{"compound": "Sn3In3Ni2Sr2", "space_group": "C2, monoclinic", "method": "DFT-PBEsol", "formation enthalpy [eV per atom]": -0.4}
{"compound": "Cd(CH4N2S)2(SCN)2", "space_group": "P-1, triclinic", "method": "r2SCAN+rVV10", "B/G": 2.23, "P-wave velocity VP [km/s]": 3.91, "vt [km/s]": 2.07, "average sound velocity [km/s]": 2.31, "ΘD [K]": 296, "minimum phonon thermal conductivity [W/m-K]": 0.83}
{"compound": "Hf4NbVSe6Te6", "space_group": "P1", "method": "r2SCAN+rVV10", "volume [Å³ per atom]": 27}
{"compound": "RuMn2V3(100) slab", "space_group": "P4/mmm, tetragonal", "system": "terminated by a half-occupied layer of V over Mn2Ru", "method": "DFT-r2SCAN", "work function Φ [eV]": 3.6}